First-principles data

At the r²SCAN level, MgCr4Se8 [No. 216] shows an elastic constant (C11) of 70.4 GPa, an elastic constant (C12) of 41.5 GPa and an elastic constant (C44) of 24.2 GPa.
At the r²SCAN level, VIr2Pd [No. 40] shows an elastic constant (C11) of 537 GPa, an elastic constant (C12) of 187 GPa, an elastic constant (C13) of 202 GPa, an elastic constant (C22) of 515 GPa, an elastic constant (C23) of 189 GPa and an elastic constant (C33) of 479 GPa.
According to r²SCAN, PdAs2O6 [Pmna] has an elastic constant (C44) of 13.7 GPa, an elastic constant (C55) of 6.4 GPa and an elastic constant (C66) of 21.3 GPa.
At the r²SCAN level, ScAsTe [No. 62] shows an elastic constant (C44) of 50.0 GPa, an elastic constant (C55) of 42.6 GPa and an elastic constant (C66) of 65.7 GPa.
At the r²SCAN level, CaRh2 [Fd-3m] shows an elastic constant (C11) of 190 GPa, an elastic constant (C12) of 111 GPa and an elastic constant (C44) of 60.5 GPa.
According to r2SCAN+U+rVV10, CrBr3 [No. 148] has an elastic constant (C15) of -1.8 GPa.
According to r²SCAN, Sc3ZnGa3 [C2/m] has an elastic constant (C46) of 2.7 GPa.
At the r2SCAN+rVV10 level, CsTbSiS4 [P212121] shows an elastic constant (C11) of 55.7 GPa, an elastic constant (C12) of 16.2 GPa, an elastic constant (C13) of 11.3 GPa, an elastic constant (C22) of 73.8 GPa, an elastic constant (C23) of 11.7 GPa and an elastic constant (C33) of 51.0 GPa.